Computed values

Q: What does r²SCAN give for triclinic As$_2$Ca$_2$O$_7$ (P$\bar{1}$, No. 2)?
A: The C44 is 31.6 GPa, the C55 is 59.3 GPa, the C66 is 40.5 GPa, the C14 is -0.7 GPa, the C15 is -18.1 GPa and the C16 is -22.1 GPa.